TiSb₂ (I4/mcm, tetragonal) was studied in PBEsol+SOC, where its electron-phonon coupling strength equals 0.10, its proportion of the total e-ph coupling strength λ carried by the three lowest-lying branches equals 26 %, its superconducting critical temperature T_c equals 0.00 K, its T_c (anisotropic) equals 0.00 K, its phonon-enhanced Sommerfeld coefficient equals 1.5 mJ/(K² mol of formula units) and its N_↑(E_F) + N_↓(E_F) equals 0.20 per eV per atom.